Computed values

1. AgAl<sub>3</sub>Ca<sub>3</sub>Ge<sub>2</sub> (space group P-62m, no. 189): r²SCAN energy above hull 0.0 meV/atom, cohesive energy 3.62 eV/atom, states at Fermi level 0.16 per eV per atom, unenhanced Sommerfeld coefficient 3.51 mJ/(mol K²), density 4.00 g/cm³
2. AmB<sub>2</sub>O<sub>6</sub>Ra<sub>2</sub> (space group C2/m, no. 12): r²SCAN energy above hull 4 meV/atom, cohesive energy 6.04 eV/atom, states at Fermi level 0.06 per eV per atom, unenhanced Sommerfeld coefficient 1.5 mJ/(mol K²), density 7.89 g/cm³, formation energy with spin-orbit coupling -2.875 eV/atom